With r²SCAN+rVV10 shifted to the HSE06 gap, we obtain for Rb3PaSn2S6 (C2/m, No. 12) a calculated onset–gap separation (E_onset − E_gap) of 0.55 eV, an E_onset (direct absorption, α = 10/μm) of 3.06 eV, a direct absorption coefficient at 589 nm of 0.00 per μm and an ideal solar cell efficiency for a 0.5 μm thick absorber with direct absorption only of 8.8 %.
With HSE06 hybrid DFT, we obtain for Ca2AuZn3 (R-3m, No. 166) a lowest zone-centre optic mode frequency (negative when imaginary) of 71.51 cm-1.
With r²SCAN with HSE06 band edges, we obtain for a H(i) center in BaSrCu2Se2F2 (P4mm, No. 99) an E(+/0) - E_VBM of 0.95 eV and an E_CBM - E(+/0) of 1.58 eV.
Calculations on RbKNpBr6 (P-31c, No. 163) with r²SCAN+U yield an atomic volume of 42 Å³/atom.
With r2SCAN meta-GGA, we obtain for SrPd4P2 (P42/mnm, No. 136) a critical temperature for superconductivity with Coulomb parameter μ* = 0.10 of 0.94 K and a critical temperature for superconductivity with Coulomb parameter μ* = 0.16 of 0.20 K.
With r²SCAN+rVV10, we obtain for SiSe2F5 (C2/m, No. 12) a shear modulus of elasticity of 19.0 GPa, a Young modulus of 49.2 GPa, a transverse contraction ratio of 0.29, a mass per unit volume of 3.76 g/cc, a hydrostatic bulk modulus of 33.3 GPa and an elastic anisotropy (universal index) of 8.3.
Calculations on the (100) surface plane of baddeleyite-type TaNO (14.7 Å film) with WC (remark: doubtful: it includes the strain energy of another functional's geometry) yield a surface energy of 1.5 J m-2.
Calculations on LaHfPd4Al2 (P-6m2) with r2SCAN meta-GGA yield a La 5d projected DOS at the Fermi level (states/eV per La atom) of 1.12, a La 4f projected DOS at the Fermi level (states/eV per La atom) of 0.095, a Hf 5d projected DOS at the Fermi level (states/eV per Hf atom) of 0.99, a Pd 4d projected DOS at the Fermi level (states/eV per Pd atom) of 0.19 and an Al 3p projected DOS at the Fermi level (states/eV per Al atom) of 0.76.
With r2SCAN meta-GGA, we obtain for Ba2RuF8 (C2/m, No. 12) an energy above the hull (EAH) of 36 meV per atom, a cohesive energy Ec of 4.81 eV per atom and a mass per unit volume of 4.43 g/cc.
Calculations on Na3Dy3PaS8 (R-3m, No. 166) with r²SCAN shifted to the HSE06 gap yield a n(E ⊥ c) at 589 nm of 2.23 and an index of refraction along c at a wavelength of 589 nm of 2.11.
With PBEsol+SOC, we obtain for Cs4Na3LiSe4 (I-42m) a calculated electronic band gap of 1.9 eV.
With HSE06 hybrid DFT, we obtain for a neutral Li(i) center in In3Al2NP4 (Cm, No. 8) (30-atom cell, from the pure elements) (remark: doubtful: it includes the strain energy of another functional's geometry) an energy of formation of 0.1 eV.